Calculated properties

- NaSr2BrO6 (space group C2/m): r2SCAN density ρ 4.98 g cm⁻³, cohesive energy E_c 3.86 eV per atom
- Nb4VTe4 (space group I4/m): r2SCAN density ρ 7.43 g cm⁻³, energy above the convex hull of competing phases 47 meV/atom, cohesive energy E_c 4.84 eV per atom, DOS(E_F) 0.39 per eV per atom
- SrZnOTe (space group R3m): LDA density ρ 5.62 g cm⁻³
- Co2NiAl4 (space group P4/mmm): r2SCAN density ρ 5.22 g cm⁻³, energy above the convex hull of competing phases 71 meV/atom, cohesive energy E_c 4.55 eV per atom, DOS(E_F) 0.41 per eV per atom
- Na2AuP (space group Cmcm): r2SCAN+rVV10 density ρ 5.44 g cm⁻³, energy above the convex hull of competing phases -87 meV/atom, cohesive energy E_c 2.95 eV per atom
- BaTiS3 (space group P63mc): r2SCAN+rVV10 density ρ 4.07 g cm⁻³, energy above the convex hull of competing phases 6 meV/atom, cohesive energy E_c 5.25 eV per atom
- GeBrF (space group P212121): r2SCAN+rVV10 density ρ 4.16 g cm⁻³, energy above the convex hull of competing phases 22 meV/atom, cohesive energy E_c 3.51 eV per atom
- ZrAs2O6 (space group R-3): r2SCAN density ρ 3.73 g cm⁻³, cohesive energy E_c 5.18 eV per atom